{"formula": "ZrP2Se", "sg": "Pm", "xc": "r²SCAN+rVV10", "450 nm reflectance [%]": 39, "550 nm reflectance [%]": 42, "633 nm reflectance [%]": 39, "650 nm reflectance [%]": 39}
{"formula": "YRu2GeC", "sg": "Cmcm", "xc": "r²SCAN", "elastic tensor component C11 [GPa]": 229, "elastic tensor component C12 [GPa]": 142, "elastic tensor component C13 [GPa]": 134, "elastic tensor component C22 [GPa]": 315, "elastic tensor component C23 [GPa]": 124, "elastic tensor component C33 [GPa]": 298}